First-principles data

Formula; Space group; Case; Method; Remark; Result
PdNiSi₂; Pmm2; -; DFT (PBEsol); -; bulk modulus B 179 GPa
Sr3UO6; P21/c; -; r2SCAN meta-GGA; -; "U–O nearest-neighbor distance 2.07 Å; Sr–O nearest-neighbor distance 2.44 Å"
ScCoAl; P6̄2m; -; r2SCAN meta-GGA; -; "optical reflectivity R at 450 nm 57 %; optical reflectivity R at 550 nm 57 %; optical reflectivity R at 633 nm 53 %; optical reflectivity R at 650 nm 51 %"
Rb₈Ga₅H₁₅; Fd3̄; -; HSE06 hybrid DFT; -; "computed Eg^dir 3.68 eV; computed energy gap including spin-orbit interaction 3.66 eV"
Zn2CoTeO6; C2/c; -; r2SCAN+U and PBEsol+U; -; "band center of the strongest IR absorption 447 cm^-1; IR intensity of the most intense mode 1018 km/mol; total IR intensity 5627 km/mol; highest polar longitudinal optical phonon frequency 756 cm^-1"
BaZnIn; Pnma; spin-orbit: if heavy; r2SCAN with the coupling to phonons; -; linear specific heat coefficient γel (r2SCAN, incl. any SOC correction) 9.81 mJ/(mol K²)
AgMgIn4Se8; R3m; -; r2SCAN+rVV10; -; density of states at the Fermi level 0.71 per eV per atom
P4̄m2 AlGaAs₂(001) [zincblende (100)]/Fm3̄m Na₂Se(111); -; -; r2SCAN+rVV10 with HSE06 band edges; -; "hole barrier from AlGaAs₂ into Na₂Se 1.07 eV; electron barrier from Na₂Se into AlGaAs₂ -0.13 eV"
V1.5Cr1.5S4; C2/m; random alloy; HSE06 hybrid DFT; -; computed band gap Eg 0.82 eV
rhombohedral YOF; R-3m; S on F's site, in the growth that favours it most; r2SCAN with HSE06 band edges; further charges may be stable; "defect formation energy at the valence band maximum (q = +3) -2.58 eV; defect formation energy at the valence band maximum (q = +2) -0.41 eV; defect formation energy at the valence band maximum (q = +1) 1.05 eV; defect formation energy at the valence band maximum (q = 0) 3.69 eV; defect formation energy at the valence band maximum (q = -1) 5.84 eV"
Ag₂TeS; Cmc2₁; -; HSE06 + SOC; -; "intrinsic carrier concentration at 300 K 3e+19 cm⁻³; intrinsic carrier concentration at 600 K 4.9e+19 cm⁻³; intrinsic carrier concentration at 900 K 7.6e+19 cm⁻³"
NiCo₄S₈; F4̄3m; -; r2SCAN meta-GGA; -; "1D u_rms(Ni) at 298 K 0.076 Å; 1D u_rms(Co) at 298 K 0.080 Å; 1D u_rms(S) at 298 K 0.082 Å"
orthorhombic CsPbBr₃; -; uniaxial strain ε = -0.8% along [010]; r2SCAN meta-GGA; -; "median photon energy hν for optical transitions 6.390 eV; E(ε) − E(0) 0.168 meV atom⁻¹; longitudinal stress in uniaxial tension (+) or compression (−) -0.154 GPa"
CdHg₂Se₂Te; Cmc2₁; -; DFT (PBEsol); -; "min. optical phonon freq. at Γ (imag. as negative) 20.72 cm^-1; average κL at 300 K 0.844 W m⁻¹ K⁻¹; mean κ_lat of the monoisotopic crystal at T = 300 K 0.846 W m⁻¹ K⁻¹"
MgPtAs; F4̄3m; -; HSE06 hybrid DFT; doubtful: it includes the strain energy of another functional's geometry; formation energy per atom -0.71 eV/atom
CaAg4Al8; I4/mmm; -; r2SCAN meta-GGA; -; "unscreened Drude plasma energy 4.71 eV; lowest-energy plasmon 13.61 eV; localized surface plasmon resonance quality factor −ε1/ε2 at 633 nm 0.24; solar-weighted absorptance of an optically thick sample 31 %; visible light transmission (VLT) through a 10 nm film 11 %; hyperbolic spectral bandwidth Δ(ħω) 0.00 eV"